## radium tin fluoride RaSnF6 (space group F-43m, cubic)
r²SCAN results
volume: 19.0 Å³/atom

## scandium oxide Sc2O (space group P-3m1, trigonal)
SevenNet-l3i5 (machine-learned potential) results
volume: 15.1 Å³/atom